DFT results

Crystal & Space group & Case & Method & Remark & Result \\
\hline
Cs2NaVCl6 & Fm-3m & - & r2SCAN+U+rVV10 & - & field gradient Vzz (Cs) 0.50 ×10²¹ V/m²; field gradient's asymmetry (Cs) 0.00; quadrupole coupling size (Cs) 0.041 MHz; highest NQR line (Cs) 0.009 MHz; field gradient Vzz (Na) 0.00 ×10²¹ V/m²; field gradient Vzz (V) 7.36 ×10²¹ V/m² \\
MnPt5 & Cmmm & +1% biaxial strain in the (010) plane & DFT-PBEsol & - & lowest optical phonon at the zone centre (negative if imaginary) 99.47 cm⁻¹ \\
intermetallic Ba2AgAu6Bi & C2/m & - & DFT-r2SCAN & - & volume 26.7 Å³/atom \\
α-molybdic oxide & - & copper in an interstitial position (Cu_i) & DFT-HSE06 & further charges may be stable & zero phonon line (hole capture at charge +1) 2.23 eV; relaxation energy (hole capture at charge +1) 1.08 eV; mean phonon energy (hole capture at charge +1) 67 meV; classical barrier to nonradiative capture (hole capture at charge +1) 0.30 eV; emission peak if radiative (hole capture at charge +1) 1.15 eV; emission width at 300 K (hole capture at charge +1) 0.68 eV \\
niobium(IV) telluride & P63/mmc & - & r2SCAN+rVV10 & - & formation energy -0.54 eV/atom \\
strontium copper arsenide (SrCuAs) & P63/mmc & - & DFT-r2SCAN & - & shear modulus (Hill average) 46.08 GPa; Young's modulus (Hill average) 111.6 GPa; elastic constant C11 151.4 GPa; elastic constant C12 36.23 GPa; elastic constant C13 31.25 GPa; elastic constant C33 94.72 GPa \\
Ag2Au & I4/mmm & on the lattice of Pd2Au & PET-OMat-S (machine-learned potential) & - & lowest optical phonon at the zone centre (negative if imaginary) 95.34 cm⁻¹ \\
neodymium dioxymonocarbonate & Cmcm & - & DFT-r2SCAN & - & hole mass (along c) 1.2 m_e; hole mass (along b) 2.3 m_e; hole mass (along a) 3.0 m_e \\
SrPb4O5 & C2/m & - & DFT-PBEsol & - & formation energy -1.37 eV/atom \\
intermetallic La3Ag2Ga7 & R-3m & - & DFT-r2SCAN & - & interband ε2 (3 eV) 17; interband ε2 (5 eV) 6.9 \\
Al1 F6 K1 Li1 Rb1 & R-3m & - & DFT-r2SCAN & - & distance to the next valence band 0.04 eV \\
amorphous La41Al28Hf17Si14 oxide & - & - & r2SCAN+rVV10 & a learned potential made the glass; this method failed its lab check; its conductivities tend to be low & Allen-Feldman thermal conductivity at 300 K 0.722 W/(m K); thermal diffusivity at 300 K 0.329 mm²/s \\
lutetium iridium oxide (LuIrO4) & P21/c & - & DFT-HSE06 & - & volume 11.8 Å³/atom \\
monoclinic zirconium oxide & - & fluorine–yttrium defect pair (FO–YZr) & PBE0 & - & binding energy (positive if they attract) (F_O(+1) + Y_Zr(0) → F_O–Y_Zr(+1)) 0.23 eV; binding energy (positive if they attract) (F_O(+1) + Y_Zr(-1) → F_O–Y_Zr(0)) 0.44 eV; binding energy (positive if they attract) (F_O(0) + Y_Zr(-1) → F_O–Y_Zr(-1)) 0.34 eV \\
intermetallic RuRhZnSn & F-43m & - & DFT-HSE06 & doubtful: differences from other cells or methods may come from unequal k-meshes, smearings or other settings & bulk modulus 202 GPa \\
intermetallic Y3Pd2 & P4/mbm & - & DFT-r2SCAN & - & absorption of a small sphere in water (400 to 700 nm) 25 μm²/μm³; absorption of a small sphere in water (700 to 1350 nm) 5.5 μm²/μm³ \\